{"compound": "BaCuSn2", "space_group": "Cmcm", "method": "r2SCAN meta-GGA", "volume [Å³/atom]": 27.4}
{"compound": "lithium barium fluoride", "space_group": "Pm-3m", "method": "HSE06 hybrid DFT", "volume [Å³/atom]": 12.8}